First-principles data

When RbNaAgAs (#11) is calculated with r²SCAN+rVV10, the cell volume V is 219.0 Å³ and the number of formula units Z is 2.
When La2Ni3Si2 (#12) is calculated with PBEsol, the cell volume V is 242.4 Å³ and the number of atoms in the cell is 14.
When MnP-type IrSi (Pnma) is calculated with MACE-MPA-0 (machine-learned potential), the cell volume V is 115.2 Å³ and the number of atoms in the cell is 8.
We ran PET-OMat-S (machine-learned potential) on SnCSi (#8) and found that its cell volume V (12 atoms) is 204.7 Å³.
We ran PBEsol on LaIrAl6 (P4/mmm) and found that its cell volume V (Z = 1) is 153.2 Å³.
We ran AM05 on PbF2 (Fm-3m) and found that its cell volume V is 208.5 Å³ and its number of atoms in the cell is 12.
We ran LDA on Be2SnSiN4 (#40) and found that its cell volume V is 301.5 Å³ and its number of atoms in the cell is 32.
We ran r²SCAN on Er3Ru2GaGe2 (#12) and found that its cell volume V (32 atoms) is 625.0 Å³.
We ran r²SCAN+rVV10 on GaAsBr (P63/mmc) and found that its cell volume V (12 atoms) is 326.0 Å³.
We ran PBEsol on CdGa4P4S (#160) and found that its cell volume V (hexagonal axes) is 626.3 Å³ and its number of formula units Z is 3.
When TlBa2Sr2V3O12 (#142) is calculated with r²SCAN, the cell volume V is 2637 Å³ and the number of atoms in the cell is 160.
We ran WC on Zr3TiO8 (#65) and found that its cell volume V is 291.7 Å³ and its number of formula units Z is 2.
We ran PET-OMAD-S (machine-learned potential) on Ge9SnSi2 (#8) and found that its cell volume V is 554.7 Å³, its number of atoms in the cell is 24 and its volume per atom is 23.11 Å³.
When Ga4N (Pm-3m) is calculated with PET-OMat-S (machine-learned potential), the cell volume V (Z = 1) is 84.28 Å³ and the volume per atom is 16.86 Å³.
When MoAs2Se (#2) is calculated with HSE06+D3, the cell volume V is 315.2 Å³, the number of formula units Z is 4 and the volume per atom is 19.70 Å³.
We ran r²SCAN+rVV10 on CaAu2F12 (#115) and found that its cell volume V is 233.8 Å³ and its number of formula units Z is 1.
We ran r²SCAN on LiBa4B3N6 (#229) and found that its cell volume V is 484.9 Å³ and its number of atoms in the cell is 28.
When TaW5CN5 (#156) is calculated with PBEsol, the cell volume V (Z = 1) is 126.3 Å³.
When stannite-type Cu2ZnGeSe4 is calculated with revPBE, the cell volume V (Z = 2) is 371.5 Å³ and the volume per atom is 23.22 Å³.
We ran r²SCAN+rVV10 on Rb2HoGaI6 (#148) and found that its cell volume V (hexagonal axes, 30 atoms) is 1300 Å³ and its volume per atom is 43.34 Å³.
When Ti2Ta2Se7Te (#6) is calculated with rev-vdW-DF2, the cell volume V is 268.7 Å³ and the number of atoms in the cell is 12.
When Bi3O4I (P4/mmm) is calculated with SevenNet-0 (machine-learned potential), the cell volume V is 158.8 Å³ and the number of formula units Z is 1.
When Cu2SO (#69) is calculated with r²SCAN+D4, the cell volume V (32 atoms) is 447.3 Å³ and the volume per atom is 13.98 Å³.
We ran PET-OMat-S (machine-learned potential) on CuIn3As2Se2 (P-4m2) and found that its cell volume V (8 atoms) is 219.6 Å³.
When VAu3 (#194) is calculated with HSE06 (remark: not the ground state), the cell volume V is 138.5 Å³ and the number of atoms in the cell is 8.
When Hf3WN6 (P-31c) is calculated with r²SCAN, the cell volume V (Z = 2) is 247.8 Å³ and the volume per atom is 12.39 Å³.
When Sr2Pd2Ag (#127) is calculated with PBEsol, the cell volume V is 237.0 Å³, the number of atoms in the cell is 10 and the volume per atom is 23.70 Å³.
When Mg6SSe5 (C2/m) is calculated with N12, the cell volume V (24 atoms) is 464.9 Å³.
We ran PBE on Ta2TiSi6 (#21) and found that its cell volume V is 261.8 Å³ and its number of atoms in the cell is 18.
When MoV3Se8 (#12) is calculated with PBEsol, the cell volume V is 442.3 Å³ and the number of formula units Z is 2.
We ran r²SCAN+D3(BJ)-ATM on TiIrCdAl (#216) and found that its cell volume V is 249.0 Å³ and its number of formula units Z is 4.
When MgY2 (I4/mmm) is calculated with PBEsol, the cell volume V (Z = 2) is 168.5 Å³ and the volume per atom is 28.08 Å³.